Calculated properties

r2SCAN gives trigonal cuprous selenide (P$\bar{3}$m1) a cell volume V of 102.2 Å³, a number of formula units Z of 2 and a volume per atom of 17.04 Å³.
HSE06 gives monoclinic Pt$_{6}$Mn$_{5}$Fe (C2/m) (remark: doubtful) a cell volume V (Z = 2) of 371.9 Å³.
BLYP predicts that monoclinic MgPb$_{2}$SnSe$_{2}$S$_{2}$ (P2/m) has a cell volume V (Z = 1) of 220.2 Å³.
PBEsol predicts that GeZrCSn (Pmm2) has a cell volume V of 82.03 Å³ and a number of atoms in the cell of 4.
PBEsol predicts that orthorhombic InB$_{2}$Sb$_{3}$ (Imm2) has a cell volume V of 268.2 Å³ and a number of formula units Z of 2.
PBEsol gives SnGeSi2O8 (Imm2) a cell volume V of 223.8 Å³, a number of formula units Z of 2 and a volume per atom of 9.326 Å³.
rMS-RPBEl predicts that inverse perovskite Ca$_{3}$SnO has a cell volume V of 117.4 Å³ and a number of formula units Z of 1.
r2SCAN gives tetragonal Cu$_{2}$SiO$_{4}$ (I$\bar{4}$2m) a cell volume V (14 atoms) of 159.5 Å³.